First-principles data

Task: estimate the r2SCAN+rVV10 with HSE06 band edges result for Immm Rb2PtS2(011) on Fm-3m MgO(100).
Answer: valence offset (film less substrate) 2.30 eV and conduction offset (film less substrate) -1.99 eV